Simulation summary

Crystal & Space group & Functional & 1D u$_{rms}$(Mn) at 298 K [Å] & 1D u$_{rms}$(Al) at 298 K [Å] & 1D u$_{rms}$(Ir) at 298 K [Å] & 1D u$_{rms}$(O) at 298 K [Å] \\
\hline
MnAlIrO6 & P-31c & r²SCAN+U & 0.054 & 0.062 & 0.047 & 0.067 \\